First-principles data

compound & space group & system & method & remark & result & experiment \\
\hline
Si$_9$Sb & I$\bar{4}$m2, tetragonal & - & r2SCAN+rVV10 & - & density ρ 2.94 g/cm³; energy above the convex hull of competing phases 131 meV per atom; energy of cohesion 4.48 eV per atom; total DOS at the Fermi energy 0.27 per eV per atom & - \\
TiTc & Pm-3m & - & anisotropic Eliashberg theory in r2SCAN & - & anisotropic Eliashberg T$_c$ (r2SCAN) 1.0 K & - \\
SrZn2N2 & P-3m1 & temperature: 300 & self-consistent phonons (a learned potential corrected by r2SCAN, on DFT's structure as the potential relaxed it when warm) & - & static frequency of the softest supercell mode at 300 K from SCPH with an r2SCAN-corrected MLIP 47 cm-1; SCPH static frequency of the lowest cell-doubling phonon at 300 K with an r2SCAN-corrected MLIP 84 cm-1; lowest static optical phonon frequency at Γ (SCPH, r²SCAN-corrected potential, 300 K) 125 cm-1; static frequency of the softest zone-centre optic mode, when that mode is polar, from SCPH at 300 K using an r²SCAN-corrected interatomic potential 125 cm-1; vibrational anharmonicity σ at 300 K calculated by SCPH with an r2SCAN-corrected machine-learning force field 0.26; SCPH atomic volume at 300 K using an r2SCAN-corrected potential 13.60 Å3/atom & - \\
V$_2$NbNaO$_8$ & C2/m, monoclinic & - & r2SCAN+rVV10 & - & density ρ 3.45 g/cm³; energy above the convex hull of competing phases 23 meV per atom; energy of cohesion 6.01 eV per atom & - \\
BiRbSbF$_7$ & P2$_1$, monoclinic & - & DFT-HSE06 & - & calculated smallest direct gap 5.81 eV; bandgap calculated with spin–orbit coupling (SOC) 4.94 eV & - \\
Rh$_2$AlCu$_3$O$_6$ & C2/m, monoclinic & - & DFT-PBEsol & doubtful & directional harmonic mean hole mass ⟨1/m$_h$*⟩⁻¹ 2.262 m_e & - \\
NiLaSi$_3$ & I4mm, tetragonal & - & DFT-r2SCAN & - & density ρ 5.52 g/cm³; energy above the convex hull of competing phases 1 meV per atom; energy of cohesion 5.18 eV per atom; total DOS at the Fermi energy 0.21 per eV per atom & - \\
Rh & - & - & PET-OMAD-S (machine-learned potential) & - & bulk modulus B 275 GPa & bulk modulus 280.1 GPa (fcc) \\